Q: What does r²SCAN give for Li2BiMnS4 (P2/m, monoclinic)?
A: The energy above hull is 73 meV/atom, the cohesive energy is 3.49 eV/atom, the states at Fermi level is 0.34 per eV per atom, the unenhanced Sommerfeld coefficient is 6.40 mJ/(mol K²), the density is 4.43 g/cm³ and the formation energy with spin-orbit coupling is -0.889 eV/atom.

Q: What does r²SCAN give for Ti4Ni3Rh2 (C2/m)?
A: The energy above hull is 95 meV/atom, the cohesive energy is 5.36 eV/atom, the states at Fermi level is 0.80 per eV per atom, the unenhanced Sommerfeld coefficient is 17.10 mJ/(mol K²) and the density is 7.79 g/cm³.

Q: What does PBEsol+DMFT give for Nb3N2 (R-3c, rhombohedral)?
A: The electronic heat capacity coefficient γ is 6.765 mJ/(mol K²).

Q: What does PET-OMAD-S (machine-learned potential) give for LiCu2Si (Fm-3m, cubic) (10 GPa)?
A: The lowest optical phonon at the zone centre (negative if imaginary) is 162.1 cm⁻¹, the mean linear thermal expansion coefficient at 300 K is 13.92 10⁻⁶/K, the mean Grüneisen parameter at 300 K is 1.932, the heat capacity at constant pressure at 300 K is 86.36 J/(mol K) and the entropy at 298.15 K is 97.92 J/(mol K).

Q: What does r²SCAN give for NiPd2Zn3 (P-3m1, trigonal)?
A: The energy above hull is 44 meV/atom, the cohesive energy is 3.32 eV/atom, the states at Fermi level is 0.49 per eV per atom, the unenhanced Sommerfeld coefficient is 6.96 mJ/(mol K²) and the density is 9.79 g/cm³.

Task: estimate the r2SCAN+rVV10 result for K3Pa3PuSe8 (R-3m, rhombohedral).
Answer: energy above hull 53 meV/atom, cohesive energy 4.88 eV/atom, states at Fermi level 0.52 per eV per atom, unenhanced Sommerfeld coefficient 18.4 mJ/(mol K²), density 6.00 g/cm³ and formation energy with spin-orbit coupling -1.624 eV/atom

Q: What does PBEsol+DMFT give for AuNiP (P4/nmm, tetragonal)?
A: The electronic heat capacity coefficient γ is 5.250 mJ/(mol K²).

Q: What does PBEsol+DMFT give for Ta5Pd2 (I4/mmm, tetragonal)?
A: The electronic heat capacity coefficient γ is 13.468 mJ/(mol K²).

Q: What does r²SCAN give for YMg2Cu9 (P63/mmc, hexagonal)?
A: The isochoric heat capacity (50 K) is 79 J/(mol K), the isochoric heat capacity (100 K) is 190 J/(mol K), the isochoric heat capacity (200 K) is 264 J/(mol K), the isochoric heat capacity (298 K) is 282 J/(mol K), the isochoric heat capacity (600 K) is 295 J/(mol K) and the isochoric heat capacity (1000 K) is 298 J/(mol K).

Q: What does PET-OMAD-S (machine-learned potential) give for Nb6PtAu (Pm-3, cubic)?
A: The mean linear thermal expansion coefficient at 300 K is 8.205 10⁻⁶/K, the mean Grüneisen parameter at 300 K is 1.986, the heat capacity at constant pressure at 300 K is 195.28 J/(mol K) and the entropy at 298.15 K is 303.68 J/(mol K).

Q: What does r²SCAN give for Ca2YPt9 (R-3m, rhombohedral)?
A: The energy above hull is 21 meV/atom, the cohesive energy is 5.83 eV/atom, the states at Fermi level is 0.57 per eV per atom, the unenhanced Sommerfeld coefficient is 16.2 mJ/(mol K²), the density is 14.55 g/cm³ and the formation energy with spin-orbit coupling is -0.857 eV/atom.

Q: What does r²SCAN give for LaY2Ag (P4mm, tetragonal)?
A: The energy above hull is 42 meV/atom, the cohesive energy is 3.88 eV/atom, the states at Fermi level is 0.90 per eV per atom, the unenhanced Sommerfeld coefficient is 8.52 mJ/(mol K²) and the density is 5.85 g/cm³.

Q: What does PBEsol give for AlB (R-3m)?
A: The entropy at 298.15 K is 32.80 J/(mol K).

Task: estimate the r2SCAN+rVV10 result for amorphous Si23Sb21Ag5Te51 (remark: a learned potential made the glass).
Answer: vibrational entropy at 300 K 5.26 k_B per atom and zero-point energy 26.2 meV/atom

Task: estimate the r²SCAN result for K2MoO2(P2O7) (C2/c, monoclinic).
Answer: vibrational entropy (50 K) 29 J/(mol K), vibrational entropy (100 K) 90 J/(mol K), vibrational entropy (200 K) 199 J/(mol K), vibrational entropy (298 K) 287 J/(mol K), vibrational entropy (600 K) 479 J/(mol K) and vibrational entropy (1000 K) 643 J/(mol K)

Q: What does PBEsol+DMFT give for Pd2Cu (I4/mmm) (on the lattice of Au2Cu)?
A: The electronic heat capacity coefficient γ is 10.422 mJ/(mol K²).

Q: What does r²SCAN give for Zr2IrPt (Amm2, orthorhombic)?
A: The energy above hull is 11 meV/atom, the cohesive energy is 7.12 eV/atom, the states at Fermi level is 0.74 per eV per atom, the unenhanced Sommerfeld coefficient is 6.92 mJ/(mol K²), the density is 12.62 g/cm³ and the formation energy with spin-orbit coupling is -1.070 eV/atom.

Q: What does r²SCAN give for La2Sn3 (P-1, triclinic)?
A: The energy above hull is 0.0 meV/atom, the cohesive energy is 4.37 eV/atom, the states at Fermi level is 0.43 per eV per atom, the unenhanced Sommerfeld coefficient is 5.10 mJ/(mol K²), the density is 6.96 g/cm³ and the formation energy with spin-orbit coupling is -0.840 eV/atom.

Task: estimate the r²SCAN result for MgRh4CuGa2 (P4/mmm, tetragonal).
Answer: energy above hull 10 meV/atom, cohesive energy 4.70 eV/atom, states at Fermi level 0.52 per eV per atom, unenhanced Sommerfeld coefficient 9.76 mJ/(mol K²) and density 9.85 g/cm³

Q: What does r2SCAN+U give for CaNiP2O7 (P-1, triclinic)?
A: The vibrational entropy (50 K) is 9 J/(mol K), the vibrational entropy (100 K) is 40 J/(mol K), the vibrational entropy (200 K) is 112 J/(mol K), the vibrational entropy (298 K) is 176 J/(mol K), the vibrational entropy (600 K) is 323 J/(mol K) and the vibrational entropy (1000 K) is 451 J/(mol K).

Q: What does PBEsol+DMFT give for Sr2PdPtAs2 (Pc)?
A: The electronic heat capacity coefficient γ is 5.610 mJ/(mol K²).

Task: estimate the PBEsol+DMFT result for Ta5Ru (Cmmm, orthorhombic).
Answer: electronic heat capacity coefficient γ 10.800 mJ/(mol K²)

Q: What does r²SCAN give for CaY2Zn2 (Cmcm, orthorhombic)?
A: The energy above hull is 73 meV/atom, the cohesive energy is 2.89 eV/atom, the states at Fermi level is 0.69 per eV per atom, the unenhanced Sommerfeld coefficient is 8.10 mJ/(mol K²) and the density is 4.56 g/cm³.

Task: estimate the r²SCAN result for La6C2NCl3 (C2/m, monoclinic).
Answer: energy above hull 0.0 meV/atom, cohesive energy 5.43 eV/atom, states at Fermi level 0.41 per eV per atom, unenhanced Sommerfeld coefficient 11.6 mJ/(mol K²) and density 5.86 g/cm³

Q: What does r²SCAN give for ZrCo4B4 (P42/n, tetragonal)?
A: The energy above hull is 31 meV/atom, the cohesive energy is 5.94 eV/atom, the states at Fermi level is 0.22 per eV per atom, the unenhanced Sommerfeld coefficient is 4.68 mJ/(mol K²) and the density is 7.41 g/cm³.

Q: What does r²SCAN give for VMoAs4 (Cm, monoclinic)?
A: The energy above hull is 0.0 meV/atom, the cohesive energy is 3.98 eV/atom, the states at Fermi level is 0.27 per eV per atom, the unenhanced Sommerfeld coefficient is 3.84 mJ/(mol K²) and the density is 7.46 g/cm³.

In the lab, Ru2B3 (P63/mmc) shows a density of 8.32 g/cm³ (hexagonal, theoretical density).
Task: estimate the r²SCAN result for Ru2B3 (P63/mmc, hexagonal).
Answer: energy above hull 0.0 meV/atom, cohesive energy 6.59 eV/atom, states at Fermi level 0.19 per eV per atom, unenhanced Sommerfeld coefficient 2.25 mJ/(mol K²) and density 8.33 g/cm³

Task: estimate the r²SCAN result for AgAl with Cu on 1 of 10 Ag sites and Zn on 4 of 10 Al sites.
Answer: volume change on forming from the elements -0.261 %, heat of formation 0.00307 eV/atom and energy above competing phases 0.051 eV/atom

Q: What does r²SCAN give for CaIn2S4 (Cccm, orthorhombic)?
A: The isochoric heat capacity (50 K) is 51.8 J/(mol K), the isochoric heat capacity (100 K) is 102.9 J/(mol K), the isochoric heat capacity (200 K) is 147.0 J/(mol K), the isochoric heat capacity (298 K) is 161.0 J/(mol K), the isochoric heat capacity (600 K) is 170.8 J/(mol K) and the isochoric heat capacity (1000 K) is 173.6 J/(mol K).

Q: What does r2SCAN+rVV10 give for a-C:H (43 at.% H, mass density 2.481 g cm⁻³) (remark: a learned potential made the glass; the glass is under strong stress)?
A: The vibrational entropy at 300 K is 0.370 k_B per atom and the zero-point energy is 247 meV/atom.

Q: What does r²SCAN give for La2AgIn (Fm-3m, cubic)?
A: The energy above hull is 18 meV/atom, the cohesive energy is 3.73 eV/atom, the states at Fermi level is 0.83 per eV per atom, the unenhanced Sommerfeld coefficient is 7.88 mJ/(mol K²) and the density is 6.96 g/cm³.

Q: What does r2SCAN+rVV10 give for InBi3 (C222, orthorhombic)?
A: The energy above hull is 68 meV/atom, the cohesive energy is 2.52 eV/atom, the states at Fermi level is 0.47 per eV per atom, the unenhanced Sommerfeld coefficient is 4.40 mJ/(mol K²), the density is 9.87 g/cm³ and the formation energy with spin-orbit coupling is 0.047 eV/atom.